DFT-r2SCAN gives InNi2Ti (space group Fm-3m) a relative increase in electrical resistivity with temperature at 300 K of 0.35 % per K, a resistivity ρ at T = 77 K of 11 micro-ohm cm, a 300 K resistivity of a 8 nm line along the most conductive of the three axes of 63 micro-ohm cm, a current-weighted electron mean free path at 300 K of 2.1 nm, a Drude momentum relaxation time at 300 K of 5.7 fs and a carrier thermal conductivity at 300 K according to the Wiedemann–Franz law of 13 W/m-K.

DFT-r2SCAN predicts that YPt4Au (space group F-43m) has a relative increase in electrical resistivity with temperature at 300 K of 0.34 % per K, a resistivity ρ at T = 77 K of 5.6 micro-ohm cm, a 300 K resistivity of a 8 nm line along the most conductive of the three axes of 42 micro-ohm cm, a current-weighted electron mean free path at 300 K of 5.1 nm, a Drude momentum relaxation time at 300 K of 7.1 fs and a carrier thermal conductivity at 300 K according to the Wiedemann–Franz law of 30 W/m-K.

DFT-r2SCAN predicts that L12 NbRu3 (space group Pm-3m) has a relative increase in electrical resistivity with temperature at 300 K of 0.36 % per K, a resistivity ρ at T = 77 K of 2.0 micro-ohm cm, a 300 K resistivity of a 8 nm line along the most conductive of the three axes of 20 micro-ohm cm, a current-weighted electron mean free path at 300 K of 4.9 nm, a Drude momentum relaxation time at 300 K of 5.7 fs and a carrier thermal conductivity at 300 K according to the Wiedemann–Franz law of 56 W/m-K.

DFT-r2SCAN predicts that NiTi4Zn (space group P4/mmm) has a relative increase in electrical resistivity with temperature at 300 K of 0.37 % per K, a resistivity ρ at T = 77 K of 7.0 micro-ohm cm, a 300 K resistivity of a 8 nm line along the most conductive of the three axes of 51 micro-ohm cm, a current-weighted electron mean free path at 300 K of 3.4 nm, a Drude momentum relaxation time at 300 K of 9.6 fs and a carrier thermal conductivity at 300 K according to the Wiedemann–Franz law of 16 W/m-K.

DFT-r2SCAN gives B2 CdLu a relative increase in electrical resistivity with temperature at 300 K of 0.34 % per K, a resistivity ρ at T = 77 K of 3.2 micro-ohm cm, a 300 K resistivity of a 8 nm line along the most conductive of the three axes of 25 micro-ohm cm, a current-weighted electron mean free path at 300 K of 8.0 nm, a Drude momentum relaxation time at 300 K of 12 fs and a carrier thermal conductivity at 300 K according to the Wiedemann–Franz law of 47 W/m-K.

DFT-r2SCAN predicts that ZrTiN (space group Pmmn) has a relative increase in electrical resistivity with temperature at 300 K of 0.40 % per K, a resistivity ρ at T = 77 K of 4.9 micro-ohm cm, a 300 K resistivity of a 8 nm line along the most conductive of the three axes of 37 micro-ohm cm, a current-weighted electron mean free path at 300 K of 3.4 nm, a Drude momentum relaxation time at 300 K of 7.9 fs and a carrier thermal conductivity at 300 K according to the Wiedemann–Franz law of 18 W/m-K.

DFT-r2SCAN gives Al3Zn (space group R-3m) a relative increase in electrical resistivity with temperature at 300 K of 0.38 % per K, a resistivity ρ at T = 77 K of 0.47 micro-ohm cm, a 300 K resistivity of a 8 nm line along the most conductive of the three axes of 10 micro-ohm cm, a current-weighted electron mean free path at 300 K of 18 nm, a Drude momentum relaxation time at 300 K of 11 fs and a carrier thermal conductivity at 300 K according to the Wiedemann–Franz law of 190 W/m-K.